First-principles data

formula & symmetry & theory & result \\
\hline
monoclinic Be$_{3}$Al$_{4}$O$_{9}$ & Cm & PBE & cell volume 271.4 Å³; number of atoms in the cell 32 \\
MgPd2Zn3 & P6/mmm & r2SCAN+SOC & cell volume V (6 atoms) 95.81 Å³ \\
trigonal Cd$_{8}$S$_{4}$Se$_{3}$Te & P3m1 & r2SCAN & unit cell volume 445.6 Å³; number of formula units Z 1 \\
Ti3ZrBi2P2 & P3m1 & r2SCAN & unit cell volume 156.7 Å³; number of formula units Z 1; volume per atom 19.59 Å³ \\
olivine-type Mg$_{2}$GeSe$_{4}$ & - & r2SCAN & unit-cell volume 672.6 Å³; number of formula units Z 4; volume per atom 24.02 Å³ \\
triclinic K$_{2}$Ag$_{2}$TiS$_{4}$ & P1 & PBEsol & unit cell volume (18 atoms) 434.1 Å³; volume per atom 24.12 Å³ \\
ZnTeO4 & I-4 & r2SCAN & volume of the unit cell 235.4 Å³; number of formula units Z 2 \\
tetragonal BaCa & P4/nmm & PBEsol & conventional cell volume (4 atoms) 195.6 Å³; volume per atom 48.89 Å³ \\
trigonal TiNb$_{2}$V$_{2}$N$_{5}$ & P3m1 & PET-OMAD-S (machine-learned potential) & cell volume V 95.46 Å³; number of atoms in the cell 10; volume per atom 9.546 Å³ \\
rhombohedral Ba$_{3}$Pd$_{7}$B$_{2}$ & R-3m & r2SCAN & cell volume V (hexagonal axes, Z = 3) 674.6 Å³ \\
monoclinic Cs$_{2}$PbZn$_{2}$S$_{4}$ & C2/m & r2SCAN+rVV10 & unit cell volume (18 atoms) 488.7 Å³ \\
orthorhombic Na$_{2}$NiO$_{3}$ & Fddd & r2SCAN+U & unit cell volume 944.6 Å³; number of atoms in the cell 96 \\
orthorhombic Ti$_{2}$NbPt$_{3}$Al$_{2}$Ge & Imm2 & r2SCAN & unit cell volume (Z = 2) 323.5 Å³; volume per atom 17.97 Å³ \\
triclinic Cu$_{2}$InAlSe$_{2}$S$_{2}$ & P1 & r2SCAN+D3(BJ)-ATM & volume of the conventional unit cell 168.5 Å³; number of formula units Z 1 \\
YGa2 & P6/mmm & r2SCAN & conventional cell volume (Z = 1) 62.49 Å³; volume per atom 20.83 Å³ \\
Mg2HgO3 & I4/mmm & PBEsol & unit cell volume (12 atoms) 138.0 Å³ \\
body-centered cubic nickel & - & PBE & unit cell volume 21.97 Å³; number of atoms in the cell 2 \\
cubic Mo$_{3}$Ni & Pm-3n & PBEsol & volume of the conventional unit cell (Z = 2) 112.7 Å³ \\
monoclinic CoRu$_{3}$As$_{8}$ & P2/m & r2SCAN & unit cell volume (Z = 1) 199.0 Å³ \\
monoclinic InGaAl2Sb3As & Cm & PET-OMat-S (machine-learned potential) & cell volume 477.1 Å³; number of formula units Z 2 \\
CdHgSSe & I-4m2 & PBEsol & unit-cell volume 859.2 Å³; number of formula units Z 8; volume per atom 26.85 Å³ \\
monoclinic Cd$_{2}$Zn$_{2}$TeSe$_{3}$ & C2 & HSE06+D3 & volume of the conventional unit cell 417.3 Å³; number of formula units Z 2 \\
rhombohedral Ti$_{2}$Ni$_{2}$InSb & R3m & r2SCAN & cell volume V (hexagonal axes) 308.9 Å³; number of formula units Z 3; volume per atom 17.16 Å³ \\
RuAl2 & Fddd & MACE-MPA-0 (machine-learned potential) & volume of the conventional unit cell (24 atoms) 331.9 Å³; volume per atom 13.83 Å³ \\